With r2SCAN+rVV10, we obtain for normal spinel Ga2MnO4 a net magnetization of 0.00 μB per atom.